Within r2SCAN+rVV10, NH$_{4}$SmHP$_{3}$O$_{10}$ (P$\bar{1}$, triclinic) is found to have a stiffness coefficient c$_{11}$ of 124 GPa, a stiffness coefficient c$_{12}$ of 30.7 GPa, a stiffness coefficient c$_{13}$ of 34.0 GPa, a stiffness coefficient c$_{22}$ of 64.5 GPa, a stiffness coefficient c$_{23}$ of 30.8 GPa and a stiffness coefficient c$_{33}$ of 87.6 GPa. Within r2SCAN+rVV10, Im-3m W(110) on Pm-3m CoAl(110) is found to have a work of separation W$_{sep}$ of 5.26 J/m^2, a shortest interatomic distance across the interface of 2.53 Å and a work function difference (W minus CoAl) of -0.202 eV. Within DFT (r2SCAN), Bi$_{2}$SmO$_{4}$Br (P4/mmm, tetragonal) is found to have a number of electrons in occupied 5d states per Sm atom of 1.1, a samarium 5d band centre (filled states only, valence band top at zero) of -2.88 eV, a number of electrons in occupied 6s states per Bi atom of 1.7, a bismuth 6s band centre (filled states only, valence band top at zero) of -8.35 eV, a number of electrons in occupied 6p states per Bi atom of 1.4 and a bismuth 6p band centre (filled states only, valence band top at zero) of -3.39 eV. NiLaCa (I4mm, tetragonal) was studied in DFT (PBEsol), where its elastic stiffness c33 equals 48.74 GPa, its elastic stiffness c44 equals 11.27 GPa, its direction-averaged Drude plasma frequency equals 3.338 eV, its Drude plasma frequency for light polarized in the basal plane equals 3.505 eV, its Drude plasma frequency for light polarized along c equals 2.976 eV and its direction-averaged resistivity scaling figure of merit (ρ$_{0λ}$) equals 14.93 10⁻¹⁶ Ω m².